Calculated properties

Ni2YZn7 (P6/mmm) | DFT (r2SCAN) | unit cell volume (Z = 1): 147.9 Å³
CPb2Si5 (P3m1) | DFT-PBEsol | unit cell volume (Z = 1): 171.1 Å³
Al2As2GaP (I-4m2) | DFT-PBEsol | unit cell volume: 263.7 Å³ | number of formula units Z: 2
MnPd (C2/m) | DFT-PBE (remark: not the ground state) | unit cell volume: 122.1 Å³ | number of formula units Z: 4